Task: estimate the LDA result for 2H-aluminium nitride (+2% equibiaxial strain in (0001)).
Answer: hole effective mass (harmonic mean over directions) 0.663 mₑ, E(ε) − E(0) 11.33 meV per atom and average in-plane stress (tensile positive) 8.669 GPa

Q: What does r2SCAN give for triclinic BiTl$_5$O$_4$ in P-1?
A: The volume is 24 Å³/atom.